Simulation summary

Compound & Symmetry & System & Method & Remark & Result \\
\hline
InSbSi$_{2}$Te$_{6}$ & No. 146 & temperature: 600, bands: hse06, carriers: electrons, doping: 19 & AMSET without the carriers' screening of phonons (r2SCAN's bands fitted to HSE06's, with spin-orbit coupling) & - & Fröhlich scattering rate for electrons in the pristine material at 600 K 104.8 per ps; thermoelectric power from AMSET for 10¹⁹ electrons/cm³ at 600 K -389 uV/K \\
KAlZr$_{2}$O$_{6}$ & No. 47 & - & r²SCAN & - & D$_{calc}$ 3.986 g/cc; mean NN distance 2.023 Å; lattice parameter a 3.947 Å; lattice constant b 4.104 Å; c lattice constant 8.859 Å; average distance from the K site to its 8 nearest neighbors 2.824 Å \\
amorphous Si64N18C10H8 at 2.535 g/cm³ & - & - & r2SCAN+rVV10 & a learned potential made the glass & minimum thermal conductivity κ$_{min}$ at 300 K from the Cahill model 1.3 W/(m K); κ$_{min}$ (Cahill-Pohl, high-T limit) 1.7 W/(m K); v$_{L}$ 8.50 km/s; transverse sound speed c$_{T}$ 5.00 km/s \\
Cu3AsSe4 & P-43m & P substituting for Se, 25% P & r²SCAN & - & lattice parameter a 5.466 Å; average nearest-neighbor distance at the 4-coordinate dopant site 2.248 Å; lattice volume change on a per-atom basis -4.813 % \\
PdPtAu2 & R3m & - & r²SCAN & - & plasma frequency 6.19 eV; r.m.s. Fermi speed 6.77 ×10⁵ m/s; bulk resistivity × electron mean free path 9.20 ×10⁻¹⁶ Ω m²; min. plasma freq. 5.20 eV; maximum plasma frequency 6.63 eV; ρ$_{0λ}$ along the best axis 7.54 ×10⁻¹⁶ Ω m² \\
Ga$_{2}$SbAs & No. 1 & Cm site ordering, fraction of unlike pairs = 58% & r²SCAN & - & average volume per atom 26 Å³/atom \\
NbSiSb(001) surface & No. 129 & - & r²SCAN & - & surface energy σ 0.9 J/m2 \\
CaPdPt2Si2 & P-3m1 & - & r²SCAN & - & interband ε$_{2}$ at 0.5 eV 23; interband ε$_{2}$ at 0.75 eV 32; interband ε$_{2}$ at 1 eV 28; interband ε$_{2}$ at 1.25 eV 15; interband ε$_{2}$ at 1.5 eV 13; interband ε$_{2}$ at 2 eV 10 \\